P-4m2 InGaP2(001) [zincblende (100)] on F-43m ZnSe(100), fit 2 by r2SCAN+rVV10 with HSE06 band edges (remark: not checked against measurements) → Ev(InGaP2) - Ev(ZnSe) 0.14 eV, Ec(InGaP2) - Ec(ZnSe) -0.42 eV
CaMgGe (space group Pnma) by r2SCAN shifted to the HSE06 gap → index of refraction for a-polarized light (589 nm) 5.79, refractive index along the b axis at 589 nm 4.64, c-axis refractive index at 589 nm 5.52